r²SCAN+rVV10 gives rhombohedral LaBi₅Se₄S₄ (space group No. 166) (remark: the magnetic order is undecided) a total spin moment of 0.13 μB per formula unit. r²SCAN+U gives tetragonal Na₂NpGeO₆ (space group No. 84) a total spin moment of 1.0 μB per formula unit.